{"formula": "IrAlF6", "sg": "R-3", "xc": "vdW-DF2", "unit-cell volume (hexagonal axes) [Å³]": 288.1, "number of atoms in the cell": 24}
{"formula": "In4SnSe8 (indium tin selenide)", "sg": "R3m", "xc": "HSEsol", "unit-cell volume (hexagonal axes) [Å³]": 1029, "number of atoms in the cell": 39, "volume per atom [Å³]": 26.38}
{"formula": "blue gold (AuIn2)", "xc": "HISS", "unit cell volume [Å³]": 280.3, "number of formula units Z": 4}
{"formula": "YBi3Cl12 (yttrium bismuth chloride)", "sg": "Im-3m", "xc": "r2SCAN", "cell volume [Å³]": 1235, "number of formula units Z": 2}
{"formula": "intermetallic TiNbNi2Zn2", "sg": "P-3m1", "xc": "PBEsol", "unit cell volume [Å³]": 78.70, "number of formula units Z": 1}
{"formula": "Cs2Sb (cesium antimonide)", "sg": "Pnma", "xc": "SCAN", "cell volume V (24 atoms) [Å³]": 1178}
{"formula": "cubic Rb2SnI6", "xc": "LDA", "conventional cell volume [Å³]": 1369, "number of formula units Z": 4}
{"formula": "Cr1 H1 O2 Sr1", "sg": "Pmma", "xc": "r2SCAN", "unit cell volume (Z = 2) [Å³]": 111.5}
{"formula": "AgCuZrS3 (silver copper zirconium sulfide)", "sg": "Cmcm", "xc": "r2SCAN", "unit-cell volume [Å³]": 447.4, "number of atoms in the cell": 24}
{"formula": "Tl2Ag2SnTe4", "sg": "P2/c", "xc": "r2SCAN+rVV10", "volume of the conventional unit cell (Z = 2) [Å³]": 571.1, "volume per atom [Å³]": 31.73}
{"formula": "Cs4AuH3 (cesium gold hydride)", "sg": "Pmm2", "xc": "HSE06", "cell volume V [Å³]": 307.9, "number of atoms in the cell": 8}
{"formula": "CuO", "sg": "P3221", "xc": "rev-vdW-DF2", "conventional cell volume (6 atoms) [Å³]": 57.00}
{"formula": "Hg4Se2STe", "sg": "Pm", "xc": "LDA", "cell volume [Å³]": 229.0, "number of formula units Z": 1, "volume per atom [Å³]": 28.63}
{"formula": "SrZnGa", "sg": "Imm2", "xc": "PBEsol", "unit cell volume (12 atoms) [Å³]": 272.5}
{"formula": "As1 Ga1 In1 Sb1", "sg": "R3m", "xc": "LDA", "cell volume V (hexagonal axes) [Å³]": 332.6, "number of atoms in the cell": 12, "volume per atom [Å³]": 27.71}
{"formula": "Lu15CuTi16O56 (lutetium copper titanium oxide)", "sg": "C2/m", "xc": "r2SCAN", "unit cell volume (Z = 2) [Å³]": 2003, "volume per atom [Å³]": 11.38}
{"formula": "Ge2 Si2 Ta1 Ti1", "sg": "C2", "xc": "MACE-MPA-0 (machine-learned potential)", "unit cell volume [Å³]": 182.7, "number of atoms in the cell": 12}
{"formula": "Na1 S2 Sb1", "sg": "Cc", "xc": "rev-vdW-DF2", "conventional cell volume (Z = 4) [Å³]": 389.3}
{"formula": "intermetallic TlBi3", "sg": "Pm-3m", "xc": "r2SCAN+rVV10", "unit cell volume (4 atoms) [Å³]": 123.2}
{"formula": "intermetallic Ti4VMn6Co", "sg": "R-3m", "xc": "r2SCAN", "unit cell volume (hexagonal axes) [Å³]": 515.2, "number of atoms in the cell": 36}
{"formula": "intermetallic MgPtIn", "sg": "I4mm", "xc": "PET-OMat-S (machine-learned potential)", "conventional cell volume (Z = 2) [Å³]": 110.1}
{"formula": "Pd2 Se3 Te3", "sg": "R-3m", "xc": "r2SCAN+rVV10", "unit cell volume (hexagonal axes) [Å³]": 542.6, "number of formula units Z": 3}
{"formula": "BaSr2Ti3O9", "sg": "P-3m1", "xc": "PBEsol", "unit-cell volume [Å³]": 181.0, "number of atoms in the cell": 15, "volume per atom [Å³]": 12.07}
{"formula": "CdHgZnTe3 (cadmium mercury zinc telluride)", "sg": "Imm2", "xc": "PBEsol", "volume of the unit cell (12 atoms) [Å³]": 385.7}